Calculated properties

Ca2HfTiO6 in I4/m (+1.6% uniaxial strain along [100]) was studied in r2SCAN, where its computed minimum direct energy gap equals 3.367 eV. NaIr<sub>4</sub>P<sub>12</sub> in Im-3, #204 was studied in r2SCAN, where its principal component of the electric field gradient at the sodium site equals 0.00 ×10²¹ V/m², its principal component of the electric field gradient at the phosphorus site equals -5.61 ×10²¹ V/m² and its quadrupole asymmetry parameter for phosphorus equals 0.60. Within r2SCAN+rVV10, KLaSe<sub>4</sub> in P4/nbm, #125 is found to have a VBM-referenced center of mass of the occupied Se 4p partial DOS of -2.73 eV. Within MACE-MPA-0 (machine-learned potential), Mg<sub>2</sub>TiO<sub>4</sub> (magnesium orthotitanate) in P-3m1, #164 is found to have a softest optical mode frequency at q = 0 (negative if unstable) of 75.01 cm^-1. Within PBEsol+DMFT at 600 K with a fixed double counting, paramagnetic, TmMn6Sn6 in P6/mmm (remark: 4f levels left out; 4f moments left out) is found to have a DMFT bandgap E<sub>g</sub> in the PM phase of 0.0 eV, a maximum DMFT instantaneous local moment √⟨m_z²⟩ of 3.33 Bohr magnetons and a largest persistent on-site moment along one axis in the paramagnetic DMFT solution of 3.05 Bohr magnetons. La8SiBi3Te4 in R-3m was studied in r2SCAN+rVV10, where its K<sub>0</sub> equals 57 GPa. Within r2SCAN, ZnS (zinc sulphide) in P3m1, #156 (remark: signs depend on the cell's orientation) is found to have a d<sub>15</sub> of -3.0 pC/N, a d<sub>22</sub> of 0.0 pC/N, a d<sub>31</sub> of -1.0 pC/N and a d<sub>33</sub> of 1.7 pC/N. Ca<sub>4</sub>C<sub>3</sub> in C2/m, #12 was studied in r2SCAN, where its E<sub>form</sub> equals -0.12 eV atom⁻¹. Within SevenNet-0 (machine-learned potential), Sr<sub>2</sub>Bi<sub>2</sub>Se<sub>7</sub> in Imma, #74 is found to have a softest optical mode frequency at q = 0 (negative if unstable) of -115.1 cm^-1. Rb<sub>2</sub>CaEuP<sub>2</sub> in P-4m2, #115 was studied in r2SCAN+rVV10 shifted to the HSE06 gap, where its index of refraction at 589 nm for light polarized perpendicular to the c-axis equals 2.59 and its RI at 589 nm (along c) equals 2.47. Within HSE06+SOC, In2SnTe4 in I-4 is found to have an a-axis electrical conductivity per relaxation time σ/τ of the undoped material at 600 K of 0.012 ×10¹⁸ per Ω m s, an a-axis electrical conductivity per relaxation time σ/τ of the undoped material at 900 K of 0.18 ×10¹⁸ per Ω m s, a σ<sub>c</sub>/τ (undoped, 600 K) of 0.011 ×10¹⁸ per Ω m s and a σ<sub>c</sub>/τ (undoped, 900 K) of 0.16 ×10¹⁸ per Ω m s. Within r2SCAN, LaNiN in P42/mmc is found to have a σ<sub>abs</sub>/V for a small spherical nanoparticle in water at λ = 400–700 nm of 19 μm²/μm³ and a σ<sub>abs</sub>/V for a small spherical nanoparticle in water at λ = 700–1350 nm of 6.1 μm²/μm³. CsAuF<sub>6</sub> (cesium hexafluoroaurate) in R-3, #148 was studied in r2SCAN+SOC, where its r2SCAN band gap with spin-orbit coupling equals 2.81 eV. Within r2SCAN+rVV10, a BaMoO<sub>4</sub> (101)/MoSe<sub>2</sub> (0001) junction, fit 2 is found to have a work of separation of 0.289 J/m², a minimum interfacial distance of 3.12 Å and an interface dipole barrier of -0.285 eV. Within r2SCAN+rVV10, Ag<sub>4</sub>NiTe<sub>4</sub> in P-3m1, #164 (remark: the magnetic order is undecided) is found to have a largest atom-resolved magnetic moment of 0.79 Bohr magnetons, a magnetic polarization J of 0.04 T, an absolute DOS spin polarization at E<sub>F</sub> of 45 % and a FM stabilisation energy against the most favourable competing order of 1 meV per magnetic atom. Within r2SCAN, a neutral Ti vacancy in Ti<sub>3</sub>O in P312, #149 (6l Wyckoff site, x = 0.33, y = 0.01, z = 0.58, titanium-rich) is found to have a formation energy before geometry optimization of 3.18 eV and a change in net magnetisation of 0.2 Bohr magnetons. ZrTi<sub>2</sub>Sb<sub>3</sub> in Pmc2<sub>1</sub>, #26 was studied in r2SCAN (remark: metallic, and in good metals electrons carry most of the heat), where its bulk/shear modulus ratio equals 1.85, its longitudinal sound velocity equals 4.75 km s⁻¹, its transverse sound velocity equals 2.66 km s⁻¹, its average sound velocity equals 2.96 km s⁻¹, its T<sub>Debye</sub> equals 311 K and its minimal lattice thermal conductivity (k<sub>min</sub>) equals 0.70 W/mK. Within r2SCAN with HSE06's shift, amorphous Si16Te84 (remark: a learned potential made the glass; this method failed a lab check: Tauc gap, between like materials) is found to have a computed Tauc band gap of 0.663 eV. ZnIn<sub>3</sub> in P4/mmm, #123 was studied in r2SCAN, where its density of electronic states at ε<sub>F</sub> equals 0.37 per eV per atom. Ca<sub>6</sub>Mg<sub>5</sub>Zn in Cmmm, #65 was studied in r2SCAN, where its σ<sub>abs</sub>/V for a small spherical nanoparticle in water at λ = 400–700 nm equals 35 μm²/μm³ and its σ<sub>abs</sub>/V for a small spherical nanoparticle in water at λ = 700–1350 nm equals 7.9 μm²/μm³. Within r2SCAN+U, MgFe3Cr8O16 in P-4m2 is found to have a density of states effective mass for electrons of 0.68 m₀, a CB effective density of states at 300 K of 1.4e+19 cm⁻³, an energy separation to the next conduction band of the same spin of 0.05 eV, an opposite-spin CB edge relative to the overall CB minimum of 0.38 eV, a hole effective mass of 11 m₀ and a density of states effective mass of holes of 8.1 m₀. La<sub>6</sub>Ru<sub>2</sub>Zn in C2/m, #12 was studied in r2SCAN, where its unscreened plasma frequency equals 2.24 eV, its square root of the mean-square Fermi velocity equals 2.60 ×10⁵ m/s, its resistivity–mean free path product (ρλ) equals 28.3 ×10⁻¹⁶ Ω m², its minimum unscreened plasma frequency equals 1.76 eV, its plasma frequency along the direction where it is highest equals 2.59 eV and its resistivity × MFP along the best axis equals 22.2 ×10⁻¹⁶ Ω m². Mo<sub>3</sub>Al<sub>8</sub> in C2/m, #12 was studied in r2SCAN+SOC (remark: The undoped crystal's own electrons and holes change the coefficient by 10 μV/K or more up to 10²⁰ per cm³ at 300 K, up to 10²¹ at 600 K and up to 10²¹ at 900 K, and the second set's often at heavier doping and lower temperature too. Those values, of which some even have their sign reversed, hang on the overlap, and on giving electrons and holes the same relaxation time. HSE06 gives these bands a gap of 0.18 eV), where its equilibrium electron-hole pair density of the undoped crystal at 300 K equals 4.8e+19 cm⁻³, its equilibrium electron-hole pair density of the undoped crystal at 600 K equals 1e+20 cm⁻³ and its equilibrium electron-hole pair density of the undoped crystal at 900 K equals 1.9e+20 cm⁻³. CaCePaO<sub>5</sub>F in Cm, #8 was studied in r2SCAN, where its calculated density equals 7.08 g cm⁻³, its energy relative to competing phases equals 38 meV/atom and its cohesion energy equals 6.91 eV atom⁻¹.